tetragonal La2MgPd in P4/mmm, no. 123
functional: DFT-r2SCAN
ρ × λ (worst axis): 18.9 ×10⁻¹⁶ Ω m²

tetragonal Hg2STe in P-4m2, no. 115, under biaxial strain of +3% in the (001) plane, other dimensions fixed
functional: DFT-PBEsol
E(ε) − E(0): 16.08 meV/atom
average of the two in-plane principal stresses (tension taken as positive): 2.717 GPa

orthorhombic ScInZnSe3 in Cmcm, no. 63
functional: PET-OMAD-S (machine-learned potential)
minimum optical phonon frequency ω_min at the Γ point (imaginary modes negative): 25.33 cm-1

monoclinic Mg2Cu2Ga3 in C2/m, no. 12
functional: DFT-r2SCAN
ρ × λ (worst axis): 13.7 ×10⁻¹⁶ Ω m²

monoclinic Mg2ZrTa3N6 in C2/m, no. 12
functional: DFT-r2SCAN
density of states at the Fermi level with spin-orbit coupling: 0.26 per eV per atom
E_coh (SOC): 6.40 eV per atom

rhombohedral CrTi5MoN7 in R3m, no. 160, using the CrTi5HfN7 cell parameters
functional: PBEsol+DMFT
largest paramagnetic-state d-shell local moment at long times: 2.149 Bohr magnetons
maximum instantaneous local moment of a d shell: 2.611 Bohr magnetons

orthorhombic MoCoB in Pnma, no. 62
functional: DFT-r2SCAN
energy of the highest-frequency phonon mode: 78 meV

tetragonal Tl5AuCl4 in I4/m, no. 87
functional: r²SCAN+rVV10
distance to the convex hull: 76 meV/atom
E_coh: 2.99 eV per atom
D_calc: 7.45 g/cm³
DFT+SOC formation energy: -0.822 eV per atom

rhombohedral Ca13Bi3Se4I9 in R3, no. 146, Na_{Ca}
functional: r²SCAN, against HSE06's band edges
acceptor transition level relative to the valence band maximum: 0.68 eV
min(E_T − E_V, E_C − E_T) for the deepest defect level: 0.68 eV
acceptor-related emission peak energy: 0.84 eV
classical capture barrier: 0.36 eV

monoclinic TcI3Cl in C2/m, no. 12
functional: r²SCAN+rVV10
distance to the convex hull: 37 meV/atom
E_coh: 2.85 eV per atom
D_calc: 5.27 g/cm³
DFT+SOC formation energy: -0.379 eV per atom

In3AsSe6 in P-1, In vacancy, site 2i at 0.24 0.68 0.28, in the growth that favours it most
functional: r²SCAN+rVV10 with HSE06 band edges
remark: further charges may be stable
E_f(q = +1, E_F = E_VBM): 0.47 eV
E_f(q = -1, E_F = E_VBM): 1.11 eV
E_f(q = -3, E_F = E_VBM): 3.22 eV

orthorhombic NiPt4Al in Cmmm, no. 65
functional: DFT-r2SCAN
zz component of the Ni electric-field-gradient tensor in its principal axis system: -3.51 ×10²¹ V/m²
EFG asymmetry parameter η at the Ni site: 0.47
magnitude of e²qQ/h at the Ni site: 13.7 MHz
highest pure quadrupole resonance frequency of nickel: 7.12 MHz
zz component of the Al electric-field-gradient tensor in its principal axis system: -0.88 ×10²¹ V/m²
EFG asymmetry parameter η at the Al site: 0.26

orthorhombic BaLa2O4 in Cmcm, no. 63
functional: DFT-r2SCAN
elastic constant C11: 189 GPa
elastic constant C12: 62.6 GPa
elastic constant C13: 52.4 GPa
elastic constant C22: 167 GPa
elastic constant C23: 82.2 GPa
elastic constant C33: 142 GPa

tetragonal TaNbMnRu in P4mm, no. 99
functional: DFT-r2SCAN
ρ × λ (worst axis): 25.1 ×10⁻¹⁶ Ω m²

orthorhombic PrMgRh in Pnma, no. 62
functional: DFT-r2SCAN
CIELAB lightness L*: 80
CIELAB a*: -1
CIELAB b*: -1
C*_ab: 1

orthorhombic K2PtTe2 in Immm, no. 71
functional: r²SCAN+rVV10
c-axis hole effective mass: 0.79 m_0
hole effective mass along the a axis: 0.91 m_0
m*_h,b: 0.91 m_0